Simulation summary

| Formula | Symmetry | Method | Remark | Result |
|---|---|---|---|---|
| yttrium calcium oxyborate | Cm, #8 | DFT-r2SCAN | - | volume of the unit cell (36 atoms) 445.3 Å³ |
| HfSSe | P3m1, #156 | PET-OMat-S+D3(BJ) (machine-learned potential) | - | unit-cell volume 68.83 Å³; number of formula units Z 1 |
| Cs<sub>2</sub>MgI<sub>4</sub> | I4/mmm, #139 | vdW-DF-C09 | - | conventional cell volume 623.0 Å³; number of atoms in the cell 14; volume per atom 44.50 Å³ |
| CoPd<sub>5</sub>Ge<sub>3</sub> | Pmm2, #25 | DFT-r2SCAN | - | volume of the conventional unit cell (Z = 2) 264.8 Å³ |
| AuCuSnBi | P3m1, #156 | DFT-PBE | - | unit-cell volume (Z = 1) 91.76 Å³ |
| GeIrO<sub>4</sub> | Cmmm, #65 | DFT-r2SCAN | - | unit cell volume 121.1 Å³; number of formula units Z 2; volume per atom 10.09 Å³ |
| SrMgPdSnGe | C2221 | DFT-r2SCAN | - | unit cell volume 460.0 Å³; number of formula units Z 4; volume per atom 23.00 Å³ |
| K<sub>2</sub>HfClBr<sub>5</sub> | I4mm, #107 | DFT-HSE06 | - | unit cell volume (Z = 2) 605.7 Å³; volume per atom 33.65 Å³ |
| NbRhSn half-Heusler | - | r2SCAN+rVV10 | - | conventional cell volume 232.8 Å³; number of formula units Z 4; volume per atom 19.40 Å³ |
| C<sub>14</sub>Cl<sub>8</sub>S<sub>2</sub> | P2<sub>1</sub>/c, #14 | HSE06+D3 | - | volume of the conventional unit cell (48 atoms) 882.5 Å³ |
| YRhCoP<sub>2</sub> | I-4m2, #119 | DFT-HSE06 | not the ground state | volume of the conventional unit cell 148.8 Å³; number of atoms in the cell 10 |
| boron phosphide | R-3m, #166 | DFT-PBEsol | - | volume of the conventional unit cell (hexagonal axes, Z = 6) 139.1 Å³; volume per atom 11.59 Å³ |
| MgPb2SnTe2S2 | P2/m | DFT-HSE06 | - | conventional cell volume 225.5 Å³; number of formula units Z 1 |
| CoNi<sub>2</sub> | Fmmm, #69 | DFT-r2SCAN | - | unit cell volume (Z = 4) 126.8 Å³ |
| LaAuInGa2 | Imm2 | DFT-HSE06 | - | conventional cell volume (Z = 2) 221.9 Å³; volume per atom 22.19 Å³ |
| K2CdO2 | Pbcn | r2SCAN+rVV10 | - | cell volume V 374.0 Å³; number of formula units Z 4; volume per atom 18.70 Å³ |
| BeCdGe<sub>2</sub>P<sub>4</sub> | I-4, #82 | r2SCAN+rVV10 | - | unit cell volume (16 atoms) 315.4 Å³ |
| ordered Si<sub>2.5</sub>Ge<sub>0.5</sub>Sb<sub>4</sub> | Pm, #6 | PET-OMat-S (machine-learned potential) | - | unit cell volume (14 atoms) 463.9 Å³ |
| rock-salt silver bromide | - | DFT-r2SCAN | - | unit cell volume (Z = 4) 193.6 Å³ |
| Li<sub>4</sub>PdCdPb<sub>2</sub> | R3m, #160 | PET-OMAD-S (machine-learned potential) | - | unit-cell volume (hexagonal axes, 24 atoms) 437.6 Å³ |
| LiScZrO<sub>4</sub> | P2/c, #13 | DFT-r2SCAN | - | volume of the conventional unit cell (14 atoms) 171.9 Å³ |
| AuAg<sub>9</sub>InGe | Pm, #6 | MACE-MPA-0 (machine-learned potential) | - | cell volume V 220.0 Å³; number of formula units Z 1 |
| As<sub>4</sub>S<sub>3</sub>O | P1, #1 | HSE06+D3(BJ) | - | cell volume 166.1 Å³; number of atoms in the cell 8 |
| C<sub>10</sub>H<sub>6</sub>BrN<sub>3</sub>S | P-1, #2 | r2SCAN+rVV10 | - | volume of the unit cell 489.7 Å³; number of formula units Z 2; volume per atom 11.66 Å³ |
| CoNi<sub>5</sub>In<sub>2</sub> | I4/mmm, #139 | SevenNet-l3i5 (machine-learned potential) | - | conventional cell volume (Z = 2) 209.1 Å³; volume per atom 13.07 Å³ |
| ordered In<sub>0.2</sub>Ga<sub>0.8</sub>As | I-4, #82 | DFT-r2SCAN | - | unit cell volume 475.9 Å³; number of atoms in the cell 20 |
| PtV2Te3 | C2/m | r2SCAN+rVV10 | - | volume of the conventional unit cell (Z = 4) 599.8 Å³ |
| CaIn<sub>2</sub>Te<sub>4</sub> | I422, #97 | r2SCAN+rVV10 | - | volume of the unit cell (Z = 2) 471.7 Å³ |
| praseodymium formate | R3m, #160 | DFT-r2SCAN | - | volume of the conventional unit cell (hexagonal axes, 39 atoms) 404.0 Å³; volume per atom 10.36 Å³ |
| LiZnCl<sub>3</sub> | C2/m, #12 | MACE-MPA-0+D3(BJ) (machine-learned potential) | - | unit-cell volume 455.0 Å³; number of atoms in the cell 20; volume per atom 22.75 Å³ |
| Cd<sub>2</sub>Mn<sub>2</sub>O<sub>7</sub> | P-1, #2 | r2SCAN+U | - | unit-cell volume (22 atoms) 273.9 Å³ |
| TiCo | R-3m, #166 | DFT-PBEsol | - | conventional cell volume (hexagonal axes) 77.76 Å³; number of formula units Z 3 |